DFT results

Q: What does DFT (r2SCAN) give for tetragonal Ti-Ta-Mn-Co compound TiTaMnCo (P4mm)?
A: The CIELAB lightness L* is 79, the redness (a*) is 1, the CIELAB yellow-blue coordinate b* is -3 and the CIELAB chroma C* is 3.

Q: What does DFT (r2SCAN) give for tetragonal Ta-W-Mo compound Ta3WMo4 (P4/mmm)?
A: The CIELAB lightness L* is 77, the redness (a*) is 3, the CIELAB yellow-blue coordinate b* is 0.00 and the CIELAB chroma C* is 3.

Task: estimate the DFT (r2SCAN) result for tetragonal Ca-Pd-Zn-Sn compound Ca2Pd4ZnSn3 (P-4m2).
Answer: CIELAB lightness L* 83, redness (a*) -2, CIELAB yellow-blue coordinate b* 10 and CIELAB chroma C* 10

Q: What does DFT (r2SCAN) give for triclinic Au-Sn compound Au5Sn (P-1)?
A: The CIELAB lightness L* is 89, the redness (a*) is -1, the CIELAB yellow-blue coordinate b* is 12 and the CIELAB chroma C* is 12.

Task: estimate the DFT (r2SCAN) result for orthorhombic Sc-In-Al compound Sc2InAl2 (Cmmm).
Answer: CIELAB lightness L* 77, redness (a*) 1, CIELAB yellow-blue coordinate b* 4 and CIELAB chroma C* 4

Q: What does DFT (r2SCAN) give for Zr4CuGa3 (Pmm2)?
A: The CIELAB lightness L* is 69, the redness (a*) is 5, the CIELAB yellow-blue coordinate b* is 0.00 and the CIELAB chroma C* is 5.

Task: estimate the DFT (r2SCAN) result for orthorhombic Rh-Pd-Pt compound RhPd3Pt4 (Immm).
Answer: CIELAB lightness L* 91, redness (a*) 0.00, CIELAB yellow-blue coordinate b* 4 and CIELAB chroma C* 4

Task: estimate the DFT (r2SCAN) result for hexagonal Sr2ZnGe3 (strontium zinc germanide) (P63/mmc).
Answer: CIELAB lightness L* 76, redness (a*) -2, CIELAB yellow-blue coordinate b* 4 and CIELAB chroma C* 5

Task: estimate the DFT (r2SCAN) result for tetragonal Pd-Au-Al compound Pd2AuAl2 (P4/mbm).
Answer: CIELAB lightness L* 76, redness (a*) -5, CIELAB yellow-blue coordinate b* -4 and CIELAB chroma C* 6

Q: What does DFT (r2SCAN) give for hexagonal Ca-Mg-Ag compound CaMgAg4 (P6/mmm)?
A: The CIELAB lightness L* is 95, the redness (a*) is -1, the CIELAB yellow-blue coordinate b* is 2 and the CIELAB chroma C* is 2.

Task: estimate the DFT (r2SCAN) result for tetragonal YSc2AlO (yttrium scandium aluminum oxide) (P4/mmm).
Answer: CIELAB lightness L* 80, redness (a*) 0.00, CIELAB yellow-blue coordinate b* 3 and CIELAB chroma C* 3

Task: estimate the DFT (r2SCAN) result for orthorhombic ordered Hf0.125Zr0.75Ti0.125 (Amm2).
Answer: CIELAB lightness L* 83, redness (a*) -1, CIELAB yellow-blue coordinate b* 2 and CIELAB chroma C* 2